DFT results

Calculations on monoclinic Al₂GaZn₂ (P2/m) with vdW-DF-cx yield a calculated band gap of 0.00 eV. Calculations on tetragonal AgSrSi₃ (I4mm) with HSE yield a density of states within about 0.2 eV of the Fermi level of 0.182 states/eV per atom. With r²SCAN, we obtain for orthorhombic TbBS₃ (Pna2₁) an electron effective mass of 2.20 m_e. Calculations on orthorhombic SnCu₂P (Pmmn) with r²SCAN yield a states at Fermi level with spin-orbit coupling of 0.42 per eV per atom. With r²SCAN, we obtain for orthorhombic Pd₃Rb₂S₄ (Fddd) a mean phonon frequency (Rb) of 62 cm-1, a mean phonon frequency (Pd) of 149 cm-1 and a mean phonon frequency (S) of 249 cm-1. Calculations on FeTh2S5 (C2/c) (at 600 K) with r²SCAN yield a cubic forces at classical thermal displacements percent of harmonic of 23, a four phonon percent of heat carrying phonons scattering of 9 and a tunnelling percent of conductivity of 27. Calculations on orthorhombic PtRb₂CsO₄ (Immm) with r²SCAN yield an energy above hull of 0.0 meV/atom, a cohesive energy of 3.61 eV/atom, a density of 5.42 g/cm³ and a formation energy with spin-orbit coupling of -1.214 eV/atom. Calculations on orthorhombic Ag₂GeSeS₂ (Cmc2₁) with r²SCAN yield an electron Frohlich coupling of 0.345, an electron polaron binding of 8.3 meV, an electron polaron mass of 0.15 m_e and a mean longitudinal polar phonon of 24 meV.